First-principles data

## Sr2Cs2Cl3I3 (P-4m2)
PET-OMAD-S (machine-learned potential) results
volume of the unit cell: 431.5 Å³
number of atoms in the cell: 10